Li9Al4 [C2/m] / DFT (PBEsol) / unit-cell volume (Z = 2): 430.1 Å³
Ti2FeIr2CuGa2 [P-4m2] / r2SCAN meta-GGA / unit-cell volume (Z = 1): 108.6 Å³
Ti5Cr3 [P4/mmm] / PET-OMat-S (machine-learned potential) / unit-cell volume: 119.8 Å³ / number of formula units Z: 1 / volume per atom: 14.97 Å³
BaPbF6 [R-3m] / r2SCAN meta-GGA / unit-cell volume (hexagonal axes): 380.5 Å³ / number of formula units Z: 3 / volume per atom: 15.85 Å³
WAu [Pm-3m] / SevenNet-l3i5 (machine-learned potential) / unit-cell volume (Z = 1): 34.04 Å³ / volume per atom: 17.02 Å³
Ge3Si [P3m1] / DFT (PBEsol) / unit-cell volume (4 atoms): 89.01 Å³ / volume per atom: 22.25 Å³
Nb2Ta3 [I4/mmm] / PET-MAD-S 1.6 (machine-learned potential) / unit-cell volume: 181.8 Å³ / number of atoms in the cell: 10 / volume per atom: 18.18 Å³
Ac3Au2 [Pnma] / r2SCAN meta-GGA / unit-cell volume: 690.2 Å³ / number of formula units Z: 4
ZnPbS2 [P4mm] / DFT-LDA / unit-cell volume: 84.95 Å³ / number of atoms in the cell: 4
CaP3 [P-1] / r2SCAN meta-GGA / unit-cell volume: 162.2 Å³ / number of atoms in the cell: 8
Al6AsP3Sb2 [P1] / PET-MAD-S 1.6+D3(BJ) (machine-learned potential) / unit-cell volume (12 atoms): 279.2 Å³
Y4AgHg2Cd [R-3m] / r2SCAN meta-GGA / unit-cell volume (hexagonal axes): 602.7 Å³ / number of formula units Z: 3